1. CuAgZn6 (Pmm2): r²SCAN plasma energy 7.94 eV, rms Fermi velocity ⟨v_F²⟩^(1/2) 12.6 ×10⁵ m/s, ρλ 10.2 ×10⁻¹⁶ Ω m², ωp,min 7.42 eV, plasma frequency along the direction where it is highest 8.66 eV, resistivity × MFP along the best axis 9.10 ×10⁻¹⁶ Ω m²
2. AmMoN₃ (C2/c): r²SCAN plasma energy 0.76 eV, rms Fermi velocity ⟨v_F²⟩^(1/2) 0.97 ×10⁵ m/s, ρλ 90.1 ×10⁻¹⁶ Ω m², ωp,min 0.61 eV, plasma frequency along the direction where it is highest 0.85 eV, resistivity × MFP along the best axis 74.1 ×10⁻¹⁶ Ω m²
3. TiFeSi (Amm2): r²SCAN plasma energy 2.32 eV, rms Fermi velocity ⟨v_F²⟩^(1/2) 2.49 ×10⁵ m/s, ρλ 24.0 ×10⁻¹⁶ Ω m², ωp,min 1.67 eV, plasma frequency along the direction where it is highest 3.15 eV, resistivity × MFP along the best axis 13.7 ×10⁻¹⁶ Ω m²
4. MgVB₄ (Immm): r²SCAN plasma energy 2.39 eV, rms Fermi velocity ⟨v_F²⟩^(1/2) 4.84 ×10⁵ m/s, ρλ 42.6 ×10⁻¹⁶ Ω m², ωp,min 2.23 eV, plasma frequency along the direction where it is highest 2.53 eV, resistivity × MFP along the best axis 37.9 ×10⁻¹⁶ Ω m²